Calculated properties

AuMg₄Sr [Pmma, No. 51]
functional: r²SCAN
ρ × λ (worst axis): 32.6 ×10⁻¹⁶ Ω m²

PtNiCo₂N [P4/mmm, No. 123]
functional: r²SCAN
ρ × λ (worst axis): 14.5 ×10⁻¹⁶ Ω m²
transport spin polarization: 6 %

Y₄SbAs₂Se [P2/m, No. 10]
functional: r²SCAN+rVV10
ρ × λ (worst axis): 28.1 ×10⁻¹⁶ Ω m²

V3Co4Ga [P4/mmm]
functional: r²SCAN
ρ × λ (worst axis): 37.8 ×10⁻¹⁶ Ω m²
transport spin polarization: 95 %

Ag₅AsO₆ [C2/m, No. 12]
functional: r²SCAN
ρ × λ (worst axis): 50.2 ×10⁻¹⁶ Ω m²

AuRhBaSb₂ [P4/nmm, No. 129]
functional: r²SCAN+rVV10
ρ × λ (worst axis): 27.4 ×10⁻¹⁶ Ω m²

Ta₂Ti₄C₅ [C2/m, No. 12]
functional: r²SCAN
ρ × λ (worst axis): 21.0 ×10⁻¹⁶ Ω m²

IrSr₂Si₂ [C2/m, No. 12]
functional: r²SCAN
ρ × λ (worst axis): 66.2 ×10⁻¹⁶ Ω m²

Zr₃GeN [Cmcm, No. 63]
functional: r²SCAN
ρ × λ (worst axis): 37.6 ×10⁻¹⁶ Ω m²

InAgEu [Imm2, No. 44]
functional: r²SCAN
ρ × λ (worst axis): 55.7 ×10⁻¹⁶ Ω m²

Al₂GaCu₂Ba [Cmcm, No. 63]
functional: r²SCAN
ρ × λ (worst axis): 77.2 ×10⁻¹⁶ Ω m²

Ca2Ni4ZnSn3 [P-4m2]
functional: r²SCAN
ρ × λ (worst axis): 21.1 ×10⁻¹⁶ Ω m²

YSc2MgPt2 [P-3m1]
functional: r²SCAN
ρ × λ (worst axis): 19.2 ×10⁻¹⁶ Ω m²

Au₃AgBa₂Sb₄ [P4̄m2, No. 115]
functional: r²SCAN+rVV10
ρ × λ (worst axis): 73.2 ×10⁻¹⁶ Ω m²

YFeAl3 [Pnma]
functional: r²SCAN
ρ × λ (worst axis): 53.9 ×10⁻¹⁶ Ω m²

PdRh [R3̄m, No. 166]
functional: r²SCAN
ρ × λ (worst axis): 5.44 ×10⁻¹⁶ Ω m²

PtRh₂Nb₃ [P4/mmm, No. 123]
functional: r²SCAN
ρ × λ (worst axis): 8.99 ×10⁻¹⁶ Ω m²

Zn₂RbCs₃F₉ [P3̄m1, No. 164]
functional: r²SCAN
ρ × λ (worst axis): 139 ×10⁻¹⁶ Ω m²
transport spin polarization: -100 %

Sr4Pt [Cmce]
functional: r²SCAN+rVV10
ρ × λ (worst axis): 54.5 ×10⁻¹⁶ Ω m²

AlZn₂Ag [Pmm2, No. 25]
functional: r²SCAN
ρ × λ (worst axis): 12.6 ×10⁻¹⁶ Ω m²

SnAu₃Ba₃ [C2/m, No. 12]
functional: r²SCAN
ρ × λ (worst axis): 93.4 ×10⁻¹⁶ Ω m²

Cu₂GeTe₃ [P1, No. 1]
functional: r²SCAN+rVV10
ρ × λ (worst axis): 128 ×10⁻¹⁶ Ω m²

ErRh2Si2 [I4/mmm]
functional: r²SCAN
ρ × λ (worst axis): 19.0 ×10⁻¹⁶ Ω m²

Pd₃La₂Ge₄Si [P4̄m2, No. 115]
functional: r²SCAN
ρ × λ (worst axis): 35.9 ×10⁻¹⁶ Ω m²